Simulation summary

hybrid DFT (HSE06) predicts that Na2TaNb5O16 in P1 has a computed smallest direct gap of 4.504 eV.